DFT results

Zr3SiO4 (No. 44) by DFT-PBE → unit cell volume (16 atoms) 208.5 Å³
In6WO12 (No. 148) by DFT-PBEsol → unit cell volume (hexagonal axes, 57 atoms) 700.4 Å³, volume per atom 12.29 Å³
WCr (Pm-3m) by DFT-r2SCAN → unit cell volume 27.30 Å³, number of formula units Z 1
Mg2NaAlTe4 (No. 121) by DFT-HSE06 → unit-cell volume 543.7 Å³, number of formula units Z 2
Ti2CrMn2Fe (No. 12) by DFT-PBEsol → conventional cell volume (Z = 2) 148.4 Å³, volume per atom 12.37 Å³
CsRbGeF6 (F-43m) by PBE+D3(BJ) → cell volume V (Z = 4) 705.4 Å³, volume per atom 19.59 Å³
LiUSb2 (No. 129) by r²SCAN+rVV10 → volume of the conventional unit cell 197.8 Å³, number of formula units Z 2, volume per atom 24.73 Å³
Cr3CN (No. 63) by SevenNet-0 (machine-learned potential) → unit cell volume (Z = 4) 177.9 Å³, volume per atom 8.895 Å³
NiSn (No. 194) by DFT-HSE06 → volume of the conventional unit cell 67.67 Å³, number of formula units Z 2
Ba2YIrO6 (No. 225) by DFT-r2SCAN → unit cell volume (Z = 4) 583.6 Å³
CoFe (Amm2) by DFT-PBEsol → cell volume (Z = 6) 131.3 Å³
HfZr2TiO8 (No. 21) by SCAN → unit cell volume 322.1 Å³, number of formula units Z 2, volume per atom 13.42 Å³